DFT results

Within DFT (LDA), Ti2CoPtNi2Zn2 (space group C222) is found to have a density of states within about 0.4 eV of the Fermi level of 0.488 states/eV per atom and an energy of mixing from TiPtNiZn and TiCoNiZn in the I-4m2 structure of 15.24 meV/atom.